crystal; space group; theory; remark; result
orthorhombic Zr2SeBr5; Amm2, #38; rev-vdW-DF2; -; "volume of the unit cell 492.2 Å³; number of formula units Z 2"
ceria (CeO2); -; PBEsol+D4; -; unit-cell volume (Z = 4) 155.7 Å³
wurtzite AlSb; -; GGA-PBE; -; "unit cell volume 120.4 Å³; number of formula units Z 2"
orthorhombic ZnAlON; Pmn2_1, #31; r²SCAN; -; "conventional cell volume 87.84 Å³; number of formula units Z 2; volume per atom 10.98 Å³"
orthorhombic Er2Ni3Ga5 intermetallic; Ibam, #72; GGA-PBE; -; "unit cell volume (40 atoms) 658.0 Å³; volume per atom 16.45 Å³"
Sc2GaSi2; P4/mbm; r²SCAN; -; "unit cell volume 173.1 Å³; number of atoms in the cell 10; volume per atom 17.31 Å³"
orthorhombic BaGa2Se2Te2; Cccm, #66; r²SCAN; -; "unit cell volume 925.5 Å³; number of formula units Z 4; volume per atom 33.05 Å³"
rhombohedral CdSiO3; R-3, #148; GGA-PBEsol; -; "cell volume V (hexagonal axes) 312.5 Å³; number of formula units Z 6"
rhombohedral Na5CrNi4O10 (sodium chromium nickel oxide); R-3m, #166; PBE+U; -; cell volume V (hexagonal axes, 60 atoms) 626.4 Å³
monoclinic TaTiMo10 intermetallic; C2/m, #12; r²SCAN; -; "cell volume 378.8 Å³; number of formula units Z 2"
orthorhombic MgGa2SnN4 (magnesium gallium tin nitride); Pmm2, #25; SevenNet-l3i5 (machine-learned potential); -; "unit cell volume 104.6 Å³; number of formula units Z 1; volume per atom 13.07 Å³"
orthorhombic BaHfAg4 intermetallic; Pmma, #51; r²SCAN; -; cell volume V (Z = 12) 1779 Å³
Re3B; Cmcm; DFT-LDA; -; "conventional cell volume 191.5 Å³; number of atoms in the cell 16; volume per atom 11.97 Å³"
rhombohedral W6Co6Be intermetallic; R-3m, #166; r²SCAN; -; unit cell volume (hexagonal axes, 39 atoms) 481.6 Å³
Hf3Au; P4/mmm; OFR2; -; unit cell volume (4 atoms) 80.69 Å³
tetragonal In2AsBi; P4mm, #99; r²SCAN+D3(BJ); -; "conventional cell volume 110.4 Å³; number of formula units Z 1; volume per atom 27.59 Å³"
La4BiAs2P; P2/m; r²SCAN+rVV10; -; cell volume V (8 atoms) 245.2 Å³
monoclinic BeAg2SnTe2Se2; C2, #5; CAM-B3LYP; -; "unit cell volume 445.8 Å³; number of formula units Z 2"
rhombohedral B15PN16; R3m, #160; HSE06+D3; -; "volume of the conventional unit cell (hexagonal axes) 915.8 Å³; number of formula units Z 3"
tetragonal TaNi2 intermetallic; I4/mmm, #139; GGA-PBEsol; -; "conventional cell volume 76.62 Å³; number of formula units Z 2"
Pb2Si3C5; P3m1; optB88-vdW; -; cell volume (10 atoms) 135.4 Å³
L12 Ni3Sn; Pm-3m, #221; GGA-PBEsol; -; unit cell volume (4 atoms) 49.74 Å³
tetragonal Ni3Si (nickel silicide); I4/mmm, #139; r²SCAN; -; unit cell volume (Z = 2) 83.52 Å³
orthorhombic ZnCdAt4; P222_1, #17; GGA-PBEsol; -; "unit cell volume 492.7 Å³; number of formula units Z 2"
orthorhombic ZnSiO3; Cmcm, #63; rigid-ion Morse (force field); -; "volume of the unit cell 172.2 Å³; number of atoms in the cell 20"
cubic Zn3O(Se2)(TeO3); P2_13, #198; r²SCAN+rVV10; -; "conventional cell volume (40 atoms) 784.4 Å³; volume per atom 19.61 Å³"
rhombohedral ScBi2TiO6 (scandium bismuth titanium oxide); R3, #146; GGA-PBE; -; volume of the unit cell (hexagonal axes, 30 atoms) 398.2 Å³
cubic Ba2ScRuO6 (barium scandium ruthenium oxide); Fm-3m, #225; DFT-LDA; "not the ground state; doubtful"; "volume of the conventional unit cell 513.3 Å³; number of atoms in the cell 40"
Pb4S3Se; R-3m; GGA-PBEsol; -; "conventional cell volume (hexagonal axes) 631.9 Å³; number of formula units Z 3"
tetragonal Ta2Pd3RhAl2 intermetallic; I4mm, #107; PET-OMAD-S (machine-learned potential); -; "unit cell volume 235.0 Å³; number of atoms in the cell 16"
tetragonal CuS2 (copper sulfide); P-42_1m, #113; rev-vdW-DF2; -; "unit-cell volume 108.7 Å³; number of atoms in the cell 6"
trigonal InGa5Sb6 (indium gallium antimonide); P3m1, #156; r²SCAN; -; "cell volume V 358.3 Å³; number of formula units Z 1"